Calculated properties

ZnCsP₃O₉ (space group R3, No. 146) was studied in r²SCAN, where its ΔHf equals -2.31 eV atom⁻¹.
Within HSE06, Sc₄As₃Se (space group Cmmm, No. 65) is found to have a ΔHf of -1.70 eV atom⁻¹.
Within r2SCAN+rVV10, Sn₄Zn₄Sr₃ (space group Immm, No. 71) is found to have a ΔHf of -0.51 eV atom⁻¹.
La₄Ba₃O₉ (space group R32, No. 155) was studied in r2SCAN+D4 (remark: doubtful: it includes the strain energy of another functional's geometry), where its ΔHf equals -3.34 eV atom⁻¹.
Y3Al4Sn2 (space group C2/m) was studied in r²SCAN, where its ΔHf equals -0.52 eV atom⁻¹.
InLaB₁₂ (space group Fm3̄m, No. 225) was studied in r²SCAN, where its ΔHf equals -0.23 eV atom⁻¹.
Mn₂ScGeC (space group Cmcm, No. 63) was studied in r²SCAN, where its ΔHf equals -0.36 eV atom⁻¹.
Within r2SCAN+D3, Ag3PO4 (space group P-43n) is found to have a ΔHf of -1.23 eV atom⁻¹. In the lab, it shows a formation enthalpy of -988.31 kJ/mol.
Within HSE06, AlGaO₃ (space group P2₁/m, No. 11) is found to have a ΔHf of -2.49 eV atom⁻¹.
Zn₃AuBa (space group I4mm, No. 107) was studied in r2SCAN+rVV10, where its ΔHf equals -0.36 eV atom⁻¹.
Within vdW-DF2, GaTlTe₂ (space group I4/mcm, No. 140) is found to have a ΔHf of -0.39 eV atom⁻¹.
Co₂(CO₃)(OH)₂ (space group P2₁/c, No. 14) was studied in r2SCAN+U, where its ΔHf equals -1.35 eV atom⁻¹.
Within GAM, Ni₃Ru₇ (space group C2/m, No. 12) (remark: doubtful: it includes the strain energy of another functional's geometry) is found to have a ΔHf of 0.20 eV atom⁻¹.
Within r²SCAN, Pu₂O₂Cl (space group P3̄m1, No. 164) is found to have a ΔHf of -3.05 eV atom⁻¹.
WV₄S₈ (space group P6₃/mmc, No. 194) was studied in r²SCAN, where its ΔHf equals -1.00 eV atom⁻¹.
Within r²SCAN, Pu₂CaNa₃S₆ (space group C2/m, No. 12) is found to have a ΔHf of -1.92 eV atom⁻¹.
Within r²SCAN, TbAuSb2 (space group P4/nmm) is found to have a ΔHf of -0.73 eV atom⁻¹.
Y₃As₂S (space group P3̄m1, No. 164) was studied in r²SCAN, where its ΔHf equals -2.00 eV atom⁻¹.
Si₇C (space group P4̄3m, No. 215) was studied in HSE06, where its ΔHf equals 0.20 eV atom⁻¹.
Within r2SCAN+U, PuMn₂RbBr₈ (space group P3̄, No. 147) is found to have a ΔHf of -1.58 eV atom⁻¹.
A randomly mixed alloy of (Bi₀.₆₃₃₅Ga₀.₃₆₆₅)₂Te₃ (space group R3̄m, No. 166) was studied in r2SCAN+rVV10 (remark: The cell didn't keep the structure that is given, since its atoms moved up to 1.1 Å from their sites, so its values are those of a distorted form), where its ΔHf equals -0.25 eV atom⁻¹.
Pb₅SiC₄ (space group R3m, No. 160) was studied in PET-MAD-S 1.6 (machine-learned potential) (remark: doubtful: it includes the strain energy of another functional's geometry), where its ΔHf equals 0.83 eV atom⁻¹.
Within r2SCAN+rVV10, MnS2 (space group Pnnm) (no spin) is found to have a ΔHf of -0.51 eV atom⁻¹. Experiment gives MnS2 (Pa-3) a formation enthalpy of -225.71 kJ/mol (298 K).
Within r²SCAN, L21 AlZrNi₂ is found to have a ΔHf of -0.61 eV atom⁻¹.